Within r2SCAN, silicon ditelluride (SiTe2) (Fd-3m) is found to have a lowest Γ-point phonon frequency excluding acoustic modes (imaginary reported as negative) of 46.28 1/cm. Within PBEsol, Sc6CuAuIn4 (I4/mmm) (-1.5% equibiaxial strain in (001)) is found to have a lowest Γ-point phonon frequency excluding acoustic modes (imaginary reported as negative) of 32.22 1/cm. KMgBiBr6 (P312) was studied in LDA, where its lowest Γ-point phonon frequency excluding acoustic modes (imaginary reported as negative) equals 15.18 1/cm, its mean high-frequency relative permittivity equals 3.937, its n_avg (long-wavelength limit, mean over directions) equals 1.984 and its signed birefringence (n_ε − n_ω) equals -0.154. Within HSE06, Ti2TaNb3 (Cmmm) is found to have a lowest Γ-point phonon frequency excluding acoustic modes (imaginary reported as negative) of 61.32 1/cm.